Calculated properties

Hf3FeCo2 in P-3m1, +6.75% shear strain between [11-20] and [1-100] by PBEsol => average nearest-neighbor distance 2.618 Å, distance from hafnium to the closest atom in its first coordination shell 2.611 Å, longest Hf bond length in the first coordination shell 2.765 Å
La12Ni6Au in Im-3 by r²SCAN => number of interstitial electrons per formula unit 0.45
BaGa2UCl8 in Pmmm by r2SCAN+rVV10 => mean atomic volume 28.1 Å3/atom
Zn4Mn5Te3O18 in C2/c by r2SCAN+U => distance to the convex hull 24 meV/atom, mass density 5.64 g/cm3, energy of formation including the spin-orbit interaction -1.673 eV/atom